Simulation summary

crystal  symmetry  method  result  experiment
Er3 Ga8 Ir3  Immm  r2SCAN  electron-phonon coupling parameter λ_ep 0.49; share of the total EPC constant due to the three lowest-frequency phonon branches 15 %; superconducting transition temperature neglecting 4f magnetic moments 0.90 K; T_c (anisotropic gap, no 4f moments) 1.0 K; McMillan T_c neglecting 4f magnetic moments 1.0 K; critical temperature T_c from the Allen–Dynes formula with the 4f electrons treated as nonmagnetic 1.0 K  -
Ag1 Mg2 Pt1  Fm-3m  PBEsol + SOC  electron-phonon coupling parameter λ_ep 0.26; share of the total EPC constant due to the three lowest-frequency phonon branches 55 %; superconducting transition temperature 0.00 K; anisotropic superconducting transition temperature 0.00 K; phonon-enhanced Sommerfeld coefficient 3.8 mJ/(K² mol of formula units); DOS at E_F summed over both spin channels 0.32 per eV per atom  -
Ba1 Cu1  P6_3/mmc  r2SCAN  electron-phonon coupling parameter λ_ep 0.18; share of the total EPC constant due to the three lowest-frequency phonon branches 17 %; superconducting transition temperature 0.00 K; anisotropic superconducting transition temperature 0.00 K; phonon-enhanced Sommerfeld coefficient 2.4 mJ/(K² mol of formula units); DOS at E_F summed over both spin channels 0.43 per eV per atom  -
Er1 Ga1 Ni1  Pnma  r2SCAN  electron-phonon coupling parameter λ_ep 0.50; share of the total EPC constant due to the three lowest-frequency phonon branches 33 %; superconducting transition temperature neglecting 4f magnetic moments 0.70 K; T_c (anisotropic gap, no 4f moments) 0.75 K; McMillan T_c neglecting 4f magnetic moments 0.83 K; critical temperature T_c from the Allen–Dynes formula with the 4f electrons treated as nonmagnetic 0.85 K  -
Co1 Mn2 Sn3  Cmmm  PBEsol  spin-resolved e-ph coupling parameter λ (minority spin) 0.48; electron–phonon transport coupling constant λ_tr for minority-spin carriers 0.50  -
NiPdAs  P-62m  r2SCAN  electron-phonon coupling parameter λ_ep 0.51; share of the total EPC constant due to the three lowest-frequency phonon branches 36 %; superconducting transition temperature 0.84 K; anisotropic superconducting transition temperature 0.94 K; McMillan T_c 0.99 K; T_c^AD 1.0 K  -
Al1 Hf1 Pt1  P-62m  PBEsol + SOC  electron-phonon coupling parameter λ_ep 0.65; share of the total EPC constant due to the three lowest-frequency phonon branches 57 %; superconducting transition temperature 1.9 K; anisotropic superconducting transition temperature 2.2 K; McMillan T_c 2.1 K; T_c^AD 2.2 K  -
A15 Nb3Si  -  r2SCAN  electron-phonon coupling parameter λ_ep 1.69; share of the total EPC constant due to the three lowest-frequency phonon branches 19 %; superconducting transition temperature 25 K; anisotropic superconducting transition temperature 26 K; McMillan T_c 23 K; T_c^AD 26 K  superconducting temperature 19 K (A15, highest reported, composition may deviate from 3:1)
Ni8 Pd1  I4/mmm  PBEsol  spin-resolved e-ph coupling parameter λ (minority spin) 0.33; electron–phonon transport coupling constant λ_tr for minority-spin carriers 0.37  -
D022 NbGa3  -  r2SCAN  electron-phonon coupling parameter λ_ep 0.11; share of the total EPC constant due to the three lowest-frequency phonon branches 19 %; superconducting transition temperature 0.00 K; anisotropic superconducting transition temperature 0.00 K; phonon-enhanced Sommerfeld coefficient 1.7 mJ/(K² mol of formula units); DOS at E_F summed over both spin channels 0.16 per eV per atom  -
NbO-type tungsten mononitride  -  r2SCAN  electron-phonon coupling parameter λ_ep 0.56; share of the total EPC constant due to the three lowest-frequency phonon branches 31 %; superconducting transition temperature 2.4 K; anisotropic superconducting transition temperature 3.1 K; McMillan T_c 2.8 K; T_c^AD 2.8 K  -
cubic Laves phase SrPd2  -  r2SCAN  electron-phonon coupling parameter λ_ep 0.14; share of the total EPC constant due to the three lowest-frequency phonon branches 27 %; superconducting transition temperature 0.00 K; anisotropic superconducting transition temperature 0.00 K; phonon-enhanced Sommerfeld coefficient 2.3 mJ/(K² mol of formula units); DOS at E_F summed over both spin channels 0.29 per eV per atom  -
Heusler Rh2CuSn  -  r2SCAN  electron-phonon coupling parameter λ_ep 0.10; share of the total EPC constant due to the three lowest-frequency phonon branches 54 %; superconducting transition temperature 0.00 K; anisotropic superconducting transition temperature 0.00 K; phonon-enhanced Sommerfeld coefficient 4.2 mJ/(K² mol of formula units); DOS at E_F summed over both spin channels 0.40 per eV per atom  -
Al4 C5 Zr2  R-3m  r2SCAN  electron-phonon coupling parameter λ_ep 0.29; share of the total EPC constant due to the three lowest-frequency phonon branches 19 %; superconducting transition temperature 0.00 K; anisotropic superconducting transition temperature 0.13 K; phonon-enhanced Sommerfeld coefficient 6.3 mJ/(K² mol of formula units); DOS at E_F summed over both spin channels 0.19 per eV per atom  -
Al1 Ho1 Pt1  Pnma  r2SCAN  electron-phonon coupling parameter λ_ep 0.37; share of the total EPC constant due to the three lowest-frequency phonon branches 28 %; superconducting transition temperature neglecting 4f magnetic moments 0.11 K; T_c (anisotropic gap, no 4f moments) 0.13 K; McMillan T_c neglecting 4f magnetic moments 0.13 K; critical temperature T_c from the Allen–Dynes formula with the 4f electrons treated as nonmagnetic 0.13 K  -
Ga1 La1 Pd1  Pnma  r2SCAN  electron-phonon coupling parameter λ_ep 0.59; share of the total EPC constant due to the three lowest-frequency phonon branches 38 %; superconducting transition temperature 1.2 K; anisotropic superconducting transition temperature 1.2 K; McMillan T_c 1.4 K; T_c^AD 1.4 K  -